{"compound": "monoclinic ordered PbS0.25Se0.75", "space_group": "C2/m, No. 12", "method": "DFT (LDA)", "volume of the conventional unit cell (16 atoms) [Å³]": 422.3, "volume per atom [Å³]": 26.39}
{"compound": "MgO", "space_group": "I4/m", "method": "DFT-PBEsol", "unit cell volume (Z = 8) [Å³]": 226.6}
{"compound": "triclinic Cr2V2O7", "space_group": "P-1, No. 2", "method": "r2SCAN+U", "volume of the unit cell [Å³]": 219.6, "number of atoms in the cell": 22}
{"compound": "In5Al2As4Bi3", "space_group": "R3m", "method": "SevenNet-l3i5 (machine-learned potential)", "cell volume (hexagonal axes) [Å³]": 1357, "number of formula units Z": 3, "volume per atom [Å³]": 32.31}
{"compound": "monoclinic SnAt2", "space_group": "C2/m, No. 12", "method": "r2SCAN+rVV10", "unit cell volume [Å³]": 515.4, "number of atoms in the cell": 12, "volume per atom [Å³]": 42.95}
{"compound": "La3CoSn", "space_group": "Pm-3m", "method": "PET-OMat-S (machine-learned potential)", "volume of the unit cell (Z = 1) [Å³]": 149.0}
{"compound": "Cs3Cu4Se4", "space_group": "Pm", "method": "r2SCAN+rVV10", "conventional cell volume (11 atoms) [Å³]": 313.8}
{"compound": "monoclinic Ca2CdC3N6", "space_group": "C2/m, No. 12", "method": "MACE-MPA-0 (machine-learned potential)", "conventional cell volume [Å³]": 349.5, "number of atoms in the cell": 24}
{"compound": "tetragonal AgAlSnS4", "space_group": "I-4, No. 82", "method": "DFT (r2SCAN)", "volume of the unit cell (Z = 2) [Å³]": 338.5}
{"compound": "columbite-type SnO2", "method": "rigid-ion Morse (force field)", "volume of the unit cell [Å³]": 142.2, "number of formula units Z": 4, "volume per atom [Å³]": 11.85}
{"compound": "Ni3PdGeSi3", "space_group": "Pm", "method": "DFT-PBEsol", "unit-cell volume [Å³]": 102.9, "number of atoms in the cell": 8, "volume per atom [Å³]": 12.86}
{"compound": "Cu3Au-type TaIr3", "method": "DFT-PBEsol", "unit cell volume (4 atoms) [Å³]": 58.66}
{"compound": "GaAl5P5Sb", "space_group": "P3m1", "method": "DFT (r2SCAN)", "unit cell volume [Å³]": 261.3, "number of formula units Z": 1}
{"compound": "monoclinic SrGa2O4", "space_group": "P21/c, No. 14", "method": "DFT-PBE", "unit cell volume [Å³]": 834.4, "number of formula units Z": 8, "volume per atom [Å³]": 14.90}
{"compound": "C5H4INO", "space_group": "P21/c", "method": "r2SCAN+rVV10", "conventional cell volume [Å³]": 613.4, "number of atoms in the cell": 48, "volume per atom [Å³]": 12.78}
{"compound": "tetragonal LaMn2Ge2", "space_group": "I4/mmm, No. 139", "method": "PET-OMat-S (machine-learned potential)", "unit cell volume (10 atoms) [Å³]": 182.4}
{"compound": "δ-NbNi3", "method": "DFT-PBE", "unit cell volume [Å³]": 99.20, "number of formula units Z": 2, "volume per atom [Å³]": 12.40}
{"compound": "orthorhombic CaLaPd2Si4", "space_group": "Amm2, No. 38", "method": "PET-OMat-S (machine-learned potential)", "unit cell volume (16 atoms) [Å³]": 310.6}
{"compound": "ZnGa3", "space_group": "I4/mmm", "method": "SevenNet-0 (machine-learned potential)", "unit cell volume (Z = 2) [Å³]": 144.5}
{"compound": "CaI2", "space_group": "P-3m1", "method": "r2SCAN+rVV10", "volume of the conventional unit cell (3 atoms) [Å³]": 120.5}
{"compound": "cubic NaPb3", "space_group": "Pm-3m, No. 221", "method": "SCAN", "volume of the unit cell [Å³]": 114.5, "number of atoms in the cell": 4}
{"compound": "GeHfO4", "space_group": "F-43m", "method": "revPBE", "volume of the conventional unit cell (Z = 4) [Å³]": 633.6, "volume per atom [Å³]": 26.40}
{"compound": "monoclinic CoNi4Rh2Ir", "space_group": "P2/m, No. 10", "method": "DFT (r2SCAN)", "conventional cell volume [Å³]": 96.88, "number of formula units Z": 1, "volume per atom [Å³]": 12.11}
{"compound": "tetragonal Ti2V2Ru", "space_group": "I4/mmm, No. 139", "method": "DFT (r2SCAN)", "unit cell volume [Å³]": 148.2, "number of formula units Z": 2}